Simulation summary

| Compound | Space group | Theory | Result |
|---|---|---|---|
| Ta$_{3}$Rh | Pm$\bar{3}$n | r2SCAN meta-GGA | volume of the conventional unit cell (Z = 2) 135.6 Å³ |
| TiS2 | P63mc | optB88-vdW | unit cell volume 117.0 Å³; number of formula units Z 2 |
| MgScPtRh | F$\bar{4}$3m | HSE06 hybrid DFT | unit cell volume (16 atoms) 255.2 Å³ |
| TaMo3N4 | P2/m | r2SCAN meta-GGA | volume of the conventional unit cell 81.68 Å³; number of atoms in the cell 8 |